Simulation summary

A (001) film of SrS (strontium sulfide) (slab thickness of about 12 Å) was studied in PBE, where its valence band maximum below the vacuum level equals 4.6 eV.
The (010) facet of Ge1 S2 Sn1 in #8 (4.0-Å-thick slab) was studied in PBE, where its valence band maximum below the vacuum level equals 4.9 eV.
Within PBE0@PBE, a sheet of HfS3 in P21/m (3 layers) is found to have a valence band maximum below the vacuum level of 6.8 eV.
A sheet of Al1 H1 O2 in #36 (thickness of 2 layers) was studied in HSE06@PBE, where its valence band maximum below the vacuum level equals 7.0 eV.
The (101̄0) facet of NiAs-type magnesium telluride in #194 (14.5-Å-thick slab) was studied in HSE06, where its valence band maximum below the vacuum level equals 6.1 eV.
Within r²SCAN+rVV10, the (100) facet of Al1 Li1 Se4 Sn1 in #82 is found to have a valence band maximum below the vacuum level of 6.2 eV.
Within PBE0@PBE, the (112̄0) facet of Al1 Ga2 N3 in #156 (6.3-Å-thick slab) is found to have a valence band maximum below the vacuum level of 7.1 eV.
A sheet of SnSSe in C2/m (3 layers) was studied in r²SCAN+D3(BJ), where its valence band maximum below the vacuum level equals 6.5 eV.
A sheet of PtSSe (two layers, turned 180°, Se over S) was studied in PBE+D3(BJ) (remark: doubtful), where its valence band maximum below the vacuum level equals 6.3 eV.